AuRbS2Se [C2/c] by HSE => calculated bandgap 2.63 eV
(100)-oriented AlCuNb surface [I4mm], 7.2 Å thick film by HSE => calculated bandgap 0.00 eV
ScSn2Zr5 [I4/mmm] by HSE => calculated bandgap 0.00 eV
germanium carbide (GeC) [P-6m2], biaxially strained by -3% in the (0001) plane by GGA-PBEsol => calculated bandgap 0.19 eV
SnSiO4 [P312], P312 order with 88% unlike pairs by RS-DDH => calculated bandgap 7.18 eV
ClHIK [Pm] by HSE => calculated bandgap 4.99 eV
S10SnTi4 [C2/m] by HSE06+D3(BJ) => calculated bandgap 0.94 eV
FMn6O11 [Cm] by HSE => calculated bandgap 1.07 eV
CuGaHf4 [I422], at the lattice parameters of Ta4CuGa by HSE => calculated bandgap 0.00 eV
B12CeIn9O36Sc2 [P312] by HSE => calculated bandgap 2.78 eV
LuVN2 [P63/mmc] by HSE => calculated bandgap 0.26 eV
Ba2CuF2Te2 [P-4m2] by r²SCAN+rVV10 => calculated bandgap 0.00 eV
Al6BGaN8 [P-4m2], biaxially strained by -1% in the (001) plane by M06-HF => calculated bandgap 10.02 eV
O8RaRh4 [R-3m] by HSE => calculated bandgap 0.00 eV
TaWS2Se2 [P-3m1] by HSE03 => calculated bandgap 0.00 eV
AlHfNbO6 [P42nm] by HISS+SOC => calculated bandgap 4.85 eV
HoRb2Se4Y [P2/m] by HSE (remark: 4f levels left out) => calculated bandgap 2.74 eV
CsF3Li2 [Immm], at the lattice parameters of RbLi2F3 by HSE => calculated bandgap 9.12 eV
Ag8Au2Ga [C2/m] by r²SCAN => calculated bandgap 0.00 eV
Mo4Ti3 [I4/mmm], biaxially strained by +1.6% in the (001) plane by HSEsol => calculated bandgap 0.00 eV
PuPtH6 [R-3m] by HSE => calculated bandgap 0.00 eV
Cu2Rh [P-3m1] by HISS => calculated bandgap 0.00 eV
Ga2NaO6V [C2/c] by HSE => calculated bandgap 4.37 eV
Ir4N3P5 [P1] by HSE => calculated bandgap 0.88 eV
LiNa2SbSe4 [I-4] by GGA-PBEsol (remark: doubtful: it relaxed to a cell whose proportions differ from the given one's by over 8%) => calculated bandgap 1.22 eV
Ag2AlSe4Tl [I-4] by r²SCAN+rVV10 => calculated bandgap 0.46 eV
ordered Cd0.5Hg0.5Se [P4/nmm], superlattice, 4/4 stacking by TM => calculated bandgap 0.00 eV
Sr2Mg5Zn5 [Pmmm] by r²SCAN => calculated bandgap 0.00 eV
In2Se5 [Cc] by HSE => calculated bandgap 1.89 eV
CuMnO6W [P4_2nm] by HSE => calculated bandgap 1.51 eV
C4NTi5 [Immm] by revTPSS => calculated bandgap 0.00 eV
lithium strontium orthosilicate (Li2SrSiO4) [P3_121] by HSE => calculated bandgap 6.52 eV